{"formula": "YScRuIr", "sg": "F4̄3m", "xc": "r2SCAN", "average net Bader charge per Y atom [e]": 1.58, "average net Bader charge per Sc atom [e]": 1.57, "average net Bader charge per Ru atom [e]": -1.22, "average net Bader charge per Ir atom [e]": -1.93}
{"formula": "YSc2N3", "sg": "P-3m1", "case": "N vacancy, site 1b at 0 0 0.5, in the growth that favours it most", "xc": "r²SCAN with HSE06 band edges", "remark": "further charges may be stable; Its formation energy is below zero at every Fermi level, so either the crystal takes up this defect in bulk, or a competing phase that would limit it isn't listed", "formation energy (EF = Eg/2) [eV]": -1.51}
{"formula": "Bi₁₄O₁₆(SeO₄)₅", "sg": "C2", "xc": "r2SCAN", "wavenumber of the highest-lying longitudinal polar phonon [cm^-1]": 910}
{"formula": "NbAs2", "sg": "C2/m", "xc": "MACE-MPA-0 (machine-learned potential)", "heat of formation [eV per atom]": -0.55}
{"formula": "Cs₂MgI₃Br", "sg": "Immm", "xc": "r²SCAN shifted to the HSE06 gap+SOC", "direct absorption edge (α = 1 μm⁻¹) [eV]": 3.83, "calculated onset–gap separation (E_onset − E_gap) [eV]": 0.08, "direct absorption edge (α = 10 μm⁻¹) [eV]": 5.26, "absorption coefficient at 589 nm from direct transitions [per μm]": 0.00, "maximum theoretical PV efficiency for a 0.5-micrometer-thick absorber (direct absorption only) [%]": 0.2}
{"formula": "LaPtO₃", "sg": "Pbcm", "xc": "r2SCAN", "energy offset ΔE to the next same-spin valence band [eV]": 0.00}
{"formula": "InGeAsO₆", "sg": "P3̄1c", "xc": "r²SCAN+rVV10", "bulk modulus B [GPa]": 203}
{"formula": "Sr₅Al₂Sb₆", "sg": "Pnma", "case": "Sr-site vacancy (VSr), 8d site (0.17, 0.02, 0.46), growth conditions most favorable to the defect", "xc": "r²SCAN+rVV10 with HSE06 band edges", "remark": "further charges may be stable", "formation energy (EF = Eg/2) [eV]": 0.83}
{"formula": "cubic ScN(100)/trigonal BaMg₂Bi₂(101̄1) interface", "xc": "r²SCAN+rVV10", "work of interfacial separation [J/m²]": 0.61, "shortest film–substrate distance [Å]": 2.12}
{"formula": "Rb2Tl2PdO6", "sg": "C2/m", "case": "at 600 K", "xc": "r2SCAN", "phononic part of the thermal conductivity [W/mK]": 1.4, "monoisotopic lattice thermal conductivity [W/mK]": 1.4, "lattice thermal conductivity at a grain size of 100 nm [W/mK]": 1.2, "thermal diffusivity of the lattice [mm²/s]": 0.62, "ρc_v [MJ/(m³ K)]": 2.34, "heat-capacity-weighted anharmonic linewidth-to-frequency ratio in percent": 5.2}
{"formula": "La₃SbTe₂", "sg": "P3̄m1", "xc": "r²SCAN+rVV10", "elastic tensor component C11 [GPa]": 99.1, "elastic tensor component C12 [GPa]": 31.4, "elastic tensor component C13 [GPa]": 48.7, "elastic tensor component C33 [GPa]": 80.5, "elastic tensor component C44 [GPa]": 51.0, "elastic tensor component C14 [GPa]": 24.7}
{"formula": "SnGeO₃", "sg": "C2/c", "case": "absolute temperature 300 K", "xc": "r2SCAN", "cubic-to-harmonic force ratio in percent at classical thermal displacements": 16, "percentage of the inverse lifetime of heat-carrying phonons due to four-phonon collisions": 17, "percent of lattice heat conduction due to interband phonon tunneling": 17}
{"formula": "SrCo2Al9", "sg": "P6/mmm", "xc": "r2SCAN", "current spin polarization P (majority minus minority) [%]": 0.00, "minimum plasma frequency over all directions [eV]": 2.95, "ωp (maximum over directions) [eV]": 4.07, "bulk resistivity times mean free path, ρ0λ [10⁻¹⁶ Ω m²]": 33.7, "ρ × λ (best axis) [10⁻¹⁶ Ω m²]": 23.6, "highest ρλ among the transport axes [10⁻¹⁶ Ω m²]": 43.0}
{"formula": "Cu4Cd2SiGeS8", "sg": "Pm", "xc": "AM05", "remark": "doubtful: it includes the strain energy of another functional's geometry", "heat of formation [eV per atom]": -0.42}
{"formula": "potassium tellurite", "sg": "P3̄", "case": "H interstitial (Hᵢ)", "xc": "r²SCAN with HSE06 band edges", "zero-phonon line for hole capture in charge state 0 [eV]": 2.40, "lattice relaxation energy for hole capture by the 0 charge state [eV]": 1.49, "mean phonon energy ħω for hole capture at q = 0 [meV]": 54, "classical activation barrier to radiationless hole capture at a centre of charge 0 [eV]": 0.14, "luminescence peak if a centre of charge 0 captures a hole radiatively [eV]": 0.91, "emission FWHM at room temperature for hole capture in charge state 0 [eV]": 0.76}
{"formula": "Ac₂IrTe", "sg": "R3̄m", "xc": "r²SCAN+rVV10", "Fermi-level DOS including spin-orbit effects [per eV per atom]": 0.63}